Simulation summary

optB86b-vdW predicts that tetragonal Ru-Pt-Cu-Al compound RuPt2CuAl2 in P-4m2 has a volume of the conventional unit cell (Z = 1) of 100.3 Å³ and a volume per atom of 16.72 Å³.
DFT-r2SCAN predicts that tetragonal Ba-In-Ga compound BaIn2Ga2 in I4/mmm has a volume of the conventional unit cell of 259.0 Å³ and a number of formula units Z of 2.
DFT-HSE06 predicts that rhombohedral BiSc3(BO3)4 in R32 has a volume of the conventional unit cell (hexagonal axes) of 658.8 Å³, a number of formula units Z of 3 and a volume per atom of 10.98 Å³.
DFT-r2SCAN gives trigonal Ba3Ta2CrO9 (barium tantalum chromium oxide) in P-3m1 a volume of the conventional unit cell (Z = 1) of 199.3 Å³.
DFT-r2SCAN predicts that Ba3CaIr2O9 in P63/mmc has a volume of the conventional unit cell (Z = 2) of 438.9 Å³.
DFT-r2SCAN predicts that trigonal Ga3Al3P2As4 in P3m1 has a volume of the conventional unit cell of 263.9 Å³ and a number of formula units Z of 1.
CHGNet 0.3.0 (machine-learned potential) gives theta-aluminium oxide in C2/m a volume of the conventional unit cell of 193.2 Å³ and a number of atoms in the cell of 20.
DFT-PBEsol gives NiAu2CuSn2 in Immm a volume of the conventional unit cell of 207.4 Å³ and a number of formula units Z of 2.
PET-OMat-S+D3(BJ) (machine-learned potential) gives hexagonal Ba3SSe2 in P-6m2 a volume of the conventional unit cell of 418.2 Å³, a number of formula units Z of 2 and a volume per atom of 34.85 Å³.
DFT-PBEsol gives orthorhombic tungsten mononitride (WN) in Pnma a volume of the conventional unit cell (8 atoms) of 79.64 Å³.
SevenNet-l3i5 (machine-learned potential) predicts that CaSn2O5 in C2/c has a volume of the conventional unit cell of 467.7 Å³, a number of atoms in the cell of 32 and a volume per atom of 14.61 Å³.
DFT-r2SCAN gives SrIn2O4 in Cmcm a volume of the conventional unit cell (Z = 4) of 375.8 Å³.
r2SCAN+rVV10 predicts that α-tricadmium diphosphide in P4_2/nmc has a volume of the conventional unit cell of 938.8 Å³ and a number of formula units Z of 8.
DFT (LDA) gives half-Heusler ScPdBi a volume of the conventional unit cell of 256.5 Å³ and a number of atoms in the cell of 12.
HSE12 predicts that tetragonal Ti-Au compound TiAu4 in I4/m has a volume of the conventional unit cell of 168.5 Å³ and a number of formula units Z of 2.
r2SCAN+D4 predicts that rhombohedral P2Te3O14 in R-3m has a volume of the conventional unit cell (hexagonal axes, Z = 3) of 773.5 Å³.
DFT-r2SCAN predicts that Ba2RuIr3O12 in Cm has a volume of the conventional unit cell of 507.6 Å³ and a number of atoms in the cell of 36.
DFT-HSE06 predicts that Pu2O2S in P-3m1 has a volume of the conventional unit cell of 90.88 Å³ and a number of formula units Z of 1.
DFT-r2SCAN predicts that Cr2NiPt5 in I4/mmm has a volume of the conventional unit cell (Z = 2) of 228.5 Å³.
DFT-r2SCAN predicts that Rb3C6F2 in R-3m has a volume of the conventional unit cell (hexagonal axes, Z = 3) of 553.4 Å³.
DFT-PBEsol gives tetragonal Ag2PdH4 (silver palladium hydride) in I4/mmm a volume of the conventional unit cell of 141.8 Å³ and a number of atoms in the cell of 14.
DFT-r2SCAN predicts that monoclinic K3Sc2Sb3 (potassium scandium antimonide) in C2/m has a volume of the conventional unit cell of 589.1 Å³ and a number of formula units Z of 2.
DFT-PBE gives cubic Ti-V-Cr compound TiV2Cr in F-43m a volume of the conventional unit cell of 219.7 Å³ and a number of formula units Z of 4.
r2SCAN+D3(BJ)-ATM predicts that delafossite YCuO2 in R-3m has a volume of the conventional unit cell (hexagonal axes) of 182.4 Å³ and a number of atoms in the cell of 12.